DFT results

| compound | symmetry | functional | result |
|---|---|---|---|
| B2 SmRh | - | r²SCAN | interband ε2 (3 eV) 13; interband ε2 (5 eV) 9.3 |
| rhombohedral Zr2Au3Zn3 | No. 160 | r²SCAN | interband ε2 (0.5 eV) 48; interband ε2 (0.75 eV) 33; interband ε2 (1 eV) 30; interband ε2 (1.25 eV) 31; interband ε2 (1.5 eV) 27; interband ε2 (2 eV) 17 |
| hexagonal PbNb3S6 | No. 193 | r²SCAN | interband ε2 (0.5 eV) 4.2; interband ε2 (0.75 eV) 0.15; interband ε2 (1 eV) 0.08; interband ε2 (1.25 eV) 0.16; interband ε2 (1.5 eV) 3.4; interband ε2 (2 eV) 8.5 |
| tetragonal Y3Cu2Al | No. 123 | r²SCAN | interband ε2 (0.5 eV) 77; interband ε2 (0.75 eV) 45; interband ε2 (1 eV) 22; interband ε2 (1.25 eV) 19; interband ε2 (1.5 eV) 17; interband ε2 (2 eV) 18 |
| YRh2Ir3 | P6/mmm | r²SCAN | interband ε2 (0.5 eV) 116; interband ε2 (0.75 eV) 85; interband ε2 (1 eV) 66; interband ε2 (1.25 eV) 44; interband ε2 (1.5 eV) 33; interband ε2 (2 eV) 22 |
| tetragonal Zr2FeCu | No. 123 | r²SCAN | interband ε2 (0.5 eV) 83; interband ε2 (0.75 eV) 64; interband ε2 (1 eV) 33; interband ε2 (1.25 eV) 26; interband ε2 (1.5 eV) 18; interband ε2 (2 eV) 15 |
| monoclinic Ti4RhPt3 | No. 6 | r²SCAN | interband ε2 (0.5 eV) 35; interband ε2 (0.75 eV) 27; interband ε2 (1 eV) 27; interband ε2 (1.25 eV) 28; interband ε2 (1.5 eV) 33; interband ε2 (2 eV) 23 |
| tetragonal Mg2Ir5BeB2 | No. 127 | r²SCAN | interband ε2 (0.5 eV) 56; interband ε2 (0.75 eV) 35; interband ε2 (1 eV) 20; interband ε2 (1.25 eV) 12; interband ε2 (1.5 eV) 13; interband ε2 (2 eV) 11 |
| hexagonal Cu6InGe | No. 187 | r²SCAN | interband ε2 (0.5 eV) 91; interband ε2 (0.75 eV) 47; interband ε2 (1 eV) 19; interband ε2 (1.25 eV) 9.5; interband ε2 (1.5 eV) 7.2; interband ε2 (2 eV) 15 |
| monoclinic Mg2Au6Sn | No. 12 | r²SCAN | interband ε2 (0.5 eV) 98; interband ε2 (0.75 eV) 71; interband ε2 (1 eV) 60; interband ε2 (1.25 eV) 39; interband ε2 (1.5 eV) 28; interband ε2 (2 eV) 15 |
| LaRh6GeAs3 | P-6m2 | r²SCAN | interband ε2 (0.5 eV) 50; interband ε2 (0.75 eV) 31; interband ε2 (1 eV) 19; interband ε2 (1.25 eV) 20; interband ε2 (1.5 eV) 24; interband ε2 (2 eV) 23 |
| orthorhombic ScZr2Ir | No. 71 | r²SCAN | interband ε2 (3 eV) 13; interband ε2 (5 eV) 12 |
| AgZn7Al4 | P-3m1 | r²SCAN | interband ε2 (3 eV) 13; interband ε2 (5 eV) 1.8 |
| tetragonal KPb2Cl6 | No. 136 | r²SCAN+rVV10 | interband ε2 (0.5 eV) 0.68; interband ε2 (0.75 eV) 1.4; interband ε2 (1 eV) 1.3; interband ε2 (1.25 eV) 0.65; interband ε2 (1.5 eV) 0.50; interband ε2 (2 eV) 1.3 |
| tetragonal TiIr4Al3 | No. 139 | r²SCAN | interband ε2 (0.5 eV) 23; interband ε2 (0.75 eV) 7.4; interband ε2 (1 eV) 9.4; interband ε2 (1.25 eV) 13; interband ε2 (1.5 eV) 13; interband ε2 (2 eV) 15 |
| Li4Pt3Si | R32 | r²SCAN | interband ε2 (0.5 eV) 49; interband ε2 (0.75 eV) 37; interband ε2 (1 eV) 32; interband ε2 (1.25 eV) 22; interband ε2 (1.5 eV) 21; interband ε2 (2 eV) 15 |
| o-Ni4B3 | - | r²SCAN | interband ε2 (3 eV) 12; interband ε2 (5 eV) 8.8 |
| tetragonal Fe2RhAl3 | No. 123 | r²SCAN | interband ε2 (3 eV) 11; interband ε2 (5 eV) 8.3 |
| tetragonal Y2Ni3IrP4 | No. 115 | r²SCAN | interband ε2 (3 eV) 13; interband ε2 (5 eV) 8.7 |
| trigonal TiV3Al2C2 | No. 156 | r²SCAN | interband ε2 (0.5 eV) 48; interband ε2 (0.75 eV) 30; interband ε2 (1 eV) 29; interband ε2 (1.25 eV) 24; interband ε2 (1.5 eV) 22; interband ε2 (2 eV) 16 |
| tetragonal La2PtCu4Ge3 | No. 115 | r²SCAN | interband ε2 (3 eV) 10; interband ε2 (5 eV) 8.0 |
| La2Ni2Al | P4/mbm | r²SCAN | interband ε2 (3 eV) 13; interband ε2 (5 eV) 7.0 |
| rhombohedral BaYbPBr | No. 160 | r²SCAN+rVV10 | interband ε2 (0.5 eV) 9.2; interband ε2 (0.75 eV) 5.0; interband ε2 (1 eV) 3.6; interband ε2 (1.25 eV) 2.1; interband ε2 (1.5 eV) 1.6; interband ε2 (2 eV) 2.3 |
| hexagonal Gd2CBr | No. 194 | r²SCAN | interband ε2 (3 eV) 7.9; interband ε2 (5 eV) 5.1 |
| monoclinic YSb2 | No. 12 | r²SCAN+rVV10 | interband ε2 (0.5 eV) 43; interband ε2 (0.75 eV) 27; interband ε2 (1 eV) 24; interband ε2 (1.25 eV) 19; interband ε2 (1.5 eV) 15; interband ε2 (2 eV) 12 |
| monoclinic CaMoB3 | No. 11 | r²SCAN | interband ε2 (3 eV) 9.9; interband ε2 (5 eV) 7.9 |
| monoclinic Zr2Mo3Si4 | No. 14 | r²SCAN | interband ε2 (3 eV) 14; interband ε2 (5 eV) 11 |
| orthorhombic VNiPt4 | No. 65 | r²SCAN | interband ε2 (3 eV) 16; interband ε2 (5 eV) 7.1 |
| tetragonal FeRuP | No. 129 | r²SCAN | interband ε2 (3 eV) 15; interband ε2 (5 eV) 7.9 |
| orthorhombic BaSrAuGeSi2 | No. 69 | r²SCAN | interband ε2 (3 eV) 12; interband ε2 (5 eV) 7.3 |
| tetragonal MgCu4ZnGa2 | No. 123 | r²SCAN | interband ε2 (0.5 eV) 36; interband ε2 (0.75 eV) 13; interband ε2 (1 eV) 3.8; interband ε2 (1.25 eV) 2.6; interband ε2 (1.5 eV) 7.3; interband ε2 (2 eV) 26 |
| rhombohedral AgAuF2 | No. 166 | r²SCAN | interband ε2 (0.5 eV) 0.00; interband ε2 (0.75 eV) 0.00; interband ε2 (1 eV) 0.00; interband ε2 (1.25 eV) 0.06; interband ε2 (1.5 eV) 0.24; interband ε2 (2 eV) 0.30 |